Computed values

Q: What does HSE06 + spin-orbit coupling give for electron transport in Ca2 N1 P1 Sr1 [P4/mmm]?
A: The thermopower at 300 K for a doping level of 1e+18 cm⁻³ is -358 uV/K, the thermopower at 300 K for a doping level of 1e+19 cm⁻³ is -173 uV/K and the thermopower at 300 K for a doping level of 1e+20 cm⁻³ is -53 uV/K.

Task: estimate the HSE06 result for C₁₂H₁₀N₂O₅Pb [Cc].
Answer: computed energy band gap 4.15 eV

Q: What does PET-OMAD-S (machine-learned potential) give for Al2 As6 Ga3 In1 [Cm]?
A: The lowest q = 0 optical phonon frequency ν_opt (minus sign if imaginary) is 39.12 1/cm.

Task: estimate the PBEsol result for N2 Si1 Zn1 [P3m1] (at 12 GPa).
Answer: computed energy band gap 1.06 eV

Q: What does r2SCAN give for a random alloy of IrAl0.733Sc0.267 [Pm-3m]?
A: The mixing energy is 7.6 meV/atom, the alloy interaction parameter is 0.078 eV per shared site, the density is 13.09 g/cm3 and the unit-cell volume increase over the Vegard value is 0.0 %.

Task: estimate the r2SCAN result for Er4 Rh7 Sb6 [Im3̄m].
Answer: Drude plasma frequency 2.60 eV, √⟨v_F²⟩ 3.34 ×10⁵ m/s and interconnect figure of merit ρλ 24.7 ×10⁻¹⁶ Ω m²

Task: estimate the r2SCAN result for Mn1 Ni1 Sb2 [P3̄m1].
Answer: ρλ figure of merit along the worst transport axis 17.0 ×10⁻¹⁶ Ω m²

Task: estimate the GW (G0W0 from r2SCAN) result for ordered In₀.₈₇₅Al₀.₁₂₅As [F4̄3m].
Answer: computed energy band gap 0.69 eV

Task: estimate the r2SCAN+rVV10 shifted to the HSE06 gap result for RaAg2GeSe4 [I222].
Answer: computed offset of the absorption onset above the band gap 1.32 eV, photon energy hν at the 10 per micron onset of direct absorption 3.02 eV, direct absorption coefficient at 589 nm 0.47 per μm and ideal solar cell efficiency for a 0.5 μm thick absorber with direct absorption only 10.3 %

Q: What does r2SCAN give for Ca1 Mg2 Zn1 [Cmcm]?
A: The wavelength of the dip in R(λ) is 740 nm and the minimum reflectance of the dip is 69 %.

Task: estimate the r2SCAN result for Co1 In2 Sn1 [P6₃/mmc].
Answer: net magnetic moment μ 0.31 Bohr magnetons per atom

Q: What does HSE06 + spin-orbit coupling give for electron transport in As1 P3 [Cm]?
A: The thermopower at 900 K for a doping level of 1e+18 cm⁻³ is -204 uV/K, the thermopower at 900 K for a doping level of 1e+19 cm⁻³ is -379 uV/K, the thermopower at 900 K for a doping level of 1e+20 cm⁻³ is -272 uV/K and the thermopower at 900 K for a doping level of 1e+21 cm⁻³ is -110 uV/K.